Simulation summary

compound; space group; method; mean atomic volume [Å3/atom]
Ta2CoAl3; P63/mmc, #194; mBEEF; 14.2
Ga2CrPuO8; Cmmm, #65; r2SCAN meta-GGA; 10.8
Pb2ZnSnTe4; P4mm, #99; r2SCAN meta-GGA; 31.8
CrIr3; Pm-3m, #221; r2SCAN meta-GGA; 13.8